Simulation summary

Au1 Fe2 Pd3 [P4/mmm]; EAM (force field); unit cell volume: 84.78 Å³; number of formula units Z: 1
HfWN2 [P-6m2]; PBE; unit cell volume: 43.82 Å³; number of atoms in the cell: 4; volume per atom: 10.95 Å³
Bi2Sb2Se3 [R-3m]; r²SCAN+D4; unit cell volume (hexagonal axes, 42 atoms): 1262 Å³; volume per atom: 30.05 Å³
B1 Nb1 Tc1 [P-62m]; r2SCAN; unit cell volume: 223.6 Å³; number of atoms in the cell: 18
AcAgOS [P4/nmm]; TM; unit cell volume (8 atoms): 155.4 Å³
Ag1 P2 Y1 Zn1 [P3m1]; LDA; unit cell volume: 90.58 Å³; number of atoms in the cell: 5; volume per atom: 18.12 Å³
Al2 Ga3 P1 Sb4 [Imm2]; PBEsol; unit cell volume: 539.1 Å³; number of formula units Z: 2; volume per atom: 26.95 Å³
Hf2 Mo1 Tl1 [Cmmm]; MS-PBEl; unit cell volume (Z = 2): 159.9 Å³; volume per atom: 19.99 Å³
Ga1 Ge1 Sb3 Sn1 Te8 [Pm]; LDA; unit cell volume (14 atoms): 401.9 Å³
Al3 Fe1 O6 [R3]; r²SCAN+U; unit cell volume (hexagonal axes): 267.6 Å³; number of atoms in the cell: 30
Sc1 Se1 [Cmcm]; PET-MAD-S 1.6 (machine-learned potential); unit cell volume (16 atoms): 325.4 Å³
In6 N5 P1 [P3m1]; PBEsol; unit cell volume: 201.3 Å³; number of formula units Z: 1
ordered Rb1.5Cs0.5AgBi [Pm]; rMS-RPBEl; unit cell volume (8 atoms): 356.7 Å³
Ba4 Na1 S4 Si1 [C2]; r2SCAN; unit cell volume: 2535 Å³; number of formula units Z: 8
Cr1 F6 Mg1 [R-3]; r2SCAN; unit cell volume (hexagonal axes, Z = 3): 288.0 Å³
CoInO4 [P21/c]; PBEsol; unit cell volume (12 atoms): 125.6 Å³; volume per atom: 10.46 Å³
smithite (AgAsS2) [C2/c]; r²SCAN+rVV10; unit cell volume (96 atoms): 1988 Å³
Ag3 Au8 [C2/m]; EAM (force field); unit cell volume: 369.4 Å³; number of formula units Z: 2
Bi2 Cu1 Pd3 Sn2 [Pmm2]; r2SCAN; unit cell volume: 170.3 Å³; number of atoms in the cell: 8
Fe1 Nb1 S4 [Cmmm]; MACE-MPA-0 (machine-learned potential); unit cell volume: 212.7 Å³; number of atoms in the cell: 12; volume per atom: 17.73 Å³
Ag8 Ge1 [Cmcm]; r²SCAN+rVV10; unit cell volume: 609.5 Å³; number of formula units Z: 4
Nb3Mo2In2B5 [Cmcm]; r²SCAN+rVV10; unit cell volume (Z = 4): 637.4 Å³
As4 Cu2 Ti3 [P-3m1]; r2SCAN; unit cell volume (Z = 1): 150.5 Å³
Rb2AgMnF6 [Fm-3m]; PBE+U; unit cell volume (40 atoms): 669.6 Å³